According to LDA, MgVF6 (magnesium vanadium fluoride) [P4/mmm, No. 123] (P4/mmm order with 67% unlike pairs) (remark: doubtful: it includes the strain energy of another functional's geometry) has a relative energy vs. Fm-3m ordering of 40.22 meV per atom.